First-principles data

formula  space group  method  result
As2F8Zn  C2/c  r2SCAN+rVV10  m*h,b 3.9 m0; hole effective mass at 10° from the normal to the ab plane 8.0 m0; hole effective mass mh* at 10° from [100] 18 m0
Ba2ZrWO6  I4/mmm  r2SCAN+U  effective mass of holes in the a–b plane 3.8 m0; hole effective mass along the c axis 3.9 m0
MgSe  R-3m  r2SCAN+rVV10  effective mass of holes in the a–b plane 3.6 m0; hole effective mass along the c axis 0.41 m0
I6PbTc  C2/m  r2SCAN+rVV10  m*h,b 0.88 m0; hole effective mass mh* at 5° from [100] 1.2 m0; hole effective mass at 5° from the normal to the ab plane 1.2 m0
ZnSeO4·H2O  C2/c  r2SCAN meta-GGA  m*h,b 1.8 m0; effective hole mass along a direction tilted 7° from the c axis 2.5 m0; hole effective mass at 7° from the normal to the bc plane 16 m0
HfNiO6Tl2  R3  r2SCAN+U  effective mass of holes in the a–b plane 2.5 m0; hole effective mass along the c axis 6.5 m0
Zn2GaV3O11  P-1  r2SCAN meta-GGA  hole effective mass at 15° from [11−1] 5.8 m0; hole effective mass at 10° from [1−10] 12 m0; hole effective mass at 24° from [111] 33 m0
Na4H3Cl  R-3m  r2SCAN meta-GGA  effective mass of holes in the a–b plane 2.6 m0; hole effective mass along the c axis 19 m0
C13H9IN2O6  P-1  r2SCAN+rVV10  hole effective mass at 7° from [1−10] 2.0 m0; hole effective mass at 4° from [110] 7.2 m0
AgBrHI  R3m  r2SCAN+rVV10  effective mass of holes in the a–b plane 0.82 m0; hole effective mass along the c axis 9.0 m0
C2H3CuN4  P2_1/c  r2SCAN+rVV10  m*h,b 2.4 m0; hole effective mass along the c axis 2.8 m0
HfO2  Pbcn  r2SCAN meta-GGA  m*h,b 2.0 m0; mh* (∥ a) 3.6 m0; hole effective mass along the c axis 7.9 m0